Computed values

DFT-r2SCAN run on ZnTaTi2 (space group #123) finished: reflectance (450 nm) = 53 %, reflectance (550 nm) = 53 %, reflectance (633 nm) = 51 %, reflectance (650 nm) = 51 %
DFT-r2SCAN run on Ga3IrCa4 (space group #25) finished: reflectance (450 nm) = 44 %, reflectance (550 nm) = 53 %, reflectance (633 nm) = 52 %, reflectance (650 nm) = 52 %
DFT-r2SCAN run on Sc2RuIn (space group P4/mmm) finished: reflectance (450 nm) = 47 %, reflectance (550 nm) = 49 %, reflectance (633 nm) = 54 %, reflectance (650 nm) = 55 %
DFT-r2SCAN run on Ru2NbTaLa (space group #119) finished: reflectance (450 nm) = 51 %, reflectance (550 nm) = 52 %, reflectance (633 nm) = 53 %, reflectance (650 nm) = 53 %
r²SCAN+rVV10 run on InTa3Se6 (space group P63/mcm) finished: reflectance (450 nm) = 34 %, reflectance (550 nm) = 33 %, reflectance (633 nm) = 31 %, reflectance (650 nm) = 31 %
DFT-r2SCAN run on CaMgNi2Ge2 (space group P-3m1) finished: reflectance (450 nm) = 34 %, reflectance (550 nm) = 47 %, reflectance (633 nm) = 56 %, reflectance (650 nm) = 57 %
r²SCAN+rVV10 run on Zn3Cs2GeAs4 (space group #21) finished: reflectance (450 nm) = 36 %, reflectance (550 nm) = 33 %, reflectance (633 nm) = 30 %, reflectance (650 nm) = 30 %
DFT-r2SCAN run on Zn2Ir3MgY3 (space group #38) finished: reflectance (450 nm) = 57 %, reflectance (550 nm) = 56 %, reflectance (633 nm) = 59 %, reflectance (650 nm) = 60 %
DFT-r2SCAN run on In2IrY8 (space group #12) finished: reflectance (450 nm) = 45 %, reflectance (550 nm) = 53 %, reflectance (633 nm) = 55 %, reflectance (650 nm) = 55 %
DFT-r2SCAN run on BiAu5Mg4 (space group #123) finished: reflectance (450 nm) = 76 %, reflectance (550 nm) = 78 %, reflectance (633 nm) = 79 %, reflectance (650 nm) = 79 %
DFT-r2SCAN run on AuRhLaCa (space group #38) finished: reflectance (450 nm) = 51 %, reflectance (550 nm) = 54 %, reflectance (633 nm) = 56 %, reflectance (650 nm) = 56 %
DFT-r2SCAN run on Pd3La2P (space group #69) finished: reflectance (450 nm) = 44 %, reflectance (550 nm) = 44 %, reflectance (633 nm) = 48 %, reflectance (650 nm) = 49 %